Ca2RhCu3Ga4 [P-4m2]; DFT-r2SCAN; ρ × λ (worst axis) 42.0 ×10⁻¹⁶ Ω m²
ordered Hf0.5Zr0.5O2 [Pc, No. 7], yttrium–magnesium complex (Y_{Zr}–Mg_{Hf}), an ordered alloy; DFT-HSE06; metastable E(-/2-) - E_VBM 1.35 eV; metastable E_CBM - E(-/2-) 4.23 eV; metastable E(2-/3-) - E_VBM 1.32 eV; metastable E_CBM - E(2-/3-) 4.26 eV